PET-OMAD-S (machine-learned potential) run on monoclinic InZnSiN3 [Cc] finished: lowest optical phonon at the zone centre (negative if imaginary) = 109.7 cm⁻¹
r2SCAN meta-GGA run on Ti2Ir6B [P4/mmm] finished: nearest neighbours (Ir–B) = 2.00 Å, nearest neighbours (Ti–Ir) = 2.70 Å
r2SCAN+U run on triclinic Cs2Pu3O14Te2 [P-1] finished: energy above hull = 65 meV/atom, density = 6.03 g/cm³
r2SCAN+rVV10 shifted to the HSE06 gap run on rhombohedral PaAc2KSe6 [R3] finished: onset of direct absorption at 1 per μm = 3.12 eV, theoretical onset above band gap = 0.22 eV, onset of direct absorption at 10 per μm = 3.20 eV, direct absorption at 589 nm = 0.00 per μm, efficiency of an ideal solar cell 0.5 μm thick by direct absorption = 3.9 %